[r²SCAN+rVV10] tetragonal La2ZnSb4 [P-4m2]: D(EF) with spin-orbit interaction = 0.38 per eV per atom
[r2SCAN meta-GGA] fergusonite lutetium orthoniobate: B/G = 2.50, longitudinal speed of sound = 5.67 km/s, shear wave velocity = 2.89 km/s, average sound velocity = 3.24 km/s, ΘD = 423 K, κL,min = 1.2 W/m·K